## CaSnSe$_2$F [P4/nmm, tetragonal]
r²SCAN+rVV10 results
elastic constant (C11): 123 GPa
elastic constant (C12): 37.4 GPa
elastic constant (C13): 25.7 GPa
elastic constant (C33): 57.2 GPa
elastic constant (C44): 14.3 GPa
elastic constant (C66): 40.0 GPa

## Mg$_2$Ru$_5$GaB$_2$ [Pmc2$_1$, orthorhombic]
r²SCAN results
elastic constant (C11): 360 GPa
elastic constant (C12): 144 GPa
elastic constant (C13): 149 GPa
elastic constant (C22): 272 GPa
elastic constant (C23): 158 GPa
elastic constant (C33): 268 GPa

## CaPd$_2$GaGe [P4/nmm, tetragonal]
r²SCAN results
elastic constant (C11): 122 GPa
elastic constant (C12): 68.3 GPa
elastic constant (C13): 96.6 GPa
elastic constant (C33): 133 GPa
elastic constant (C44): 32.9 GPa
elastic constant (C66): 21.2 GPa

## Ti$_2$O(PO$_4$)$_2$·2H$_2$O [P$\bar{1}$, triclinic]
r²SCAN results
elastic constant (C44): 33.1 GPa
elastic constant (C55): 50.3 GPa
elastic constant (C66): 23.8 GPa
elastic constant (C14): 5.9 GPa
elastic constant (C15): 18.7 GPa
elastic constant (C16): 2.2 GPa

## SmNi₄Si [Cmmm]
r²SCAN results
elastic constant (C44): 59.1 GPa
elastic constant (C55): 90.4 GPa
elastic constant (C66): 57.8 GPa

## La$_2$Au$_4$Al$_3$Sn [P$\bar{4}$m2, tetragonal]
r²SCAN results
elastic constant (C11): 151 GPa
elastic constant (C12): 52.8 GPa
elastic constant (C13): 86.3 GPa
elastic constant (C33): 136 GPa
elastic constant (C44): 45.8 GPa
elastic constant (C66): 35.2 GPa

## Ti$_3$Ni$_2$In$_3$ [P$\bar{6}$2m, hexagonal]
r²SCAN results
elastic constant (C11): 206 GPa
elastic constant (C12): 77.8 GPa
elastic constant (C13): 88.7 GPa
elastic constant (C33): 185 GPa
elastic constant (C44): 70.7 GPa

## C12H12FNO3 [P-1]
r²SCAN+rVV10 results
elastic constant (C11): 29.8 GPa
elastic constant (C12): 5.4 GPa
elastic constant (C13): 8.5 GPa
elastic constant (C22): 14.8 GPa
elastic constant (C23): 13.5 GPa
elastic constant (C33): 25.6 GPa

## C24H28Co2 [P-1]
r²SCAN+rVV10 results
elastic constant (C11): 18.6 GPa
elastic constant (C12): 5.9 GPa
elastic constant (C13): 8.5 GPa
elastic constant (C22): 24.1 GPa
elastic constant (C23): 4.5 GPa
elastic constant (C33): 18.5 GPa

## CaLaCoNbO$_6$ [Pc, monoclinic]
r²SCAN+U results
elastic constant (C11): 255 GPa
elastic constant (C12): 115 GPa
elastic constant (C13): 119 GPa
elastic constant (C22): 234 GPa
elastic constant (C23): 117 GPa
elastic constant (C33): 238 GPa

## Sr$_2$BiGaO$_6$ [P2$_1$/c, monoclinic]
r²SCAN results
elastic constant (C11): 240 GPa
elastic constant (C12): 91.3 GPa
elastic constant (C13): 117 GPa
elastic constant (C22): 233 GPa
elastic constant (C23): 96.5 GPa
elastic constant (C33): 227 GPa

## K3CaHAs2O8 [C2/m]
r²SCAN results
elastic constant (C44): 16.8 GPa
elastic constant (C55): 40.1 GPa
elastic constant (C66): 27.6 GPa
elastic constant (C15): 15.0 GPa
elastic constant (C25): -6.7 GPa
elastic constant (C35): 3.5 GPa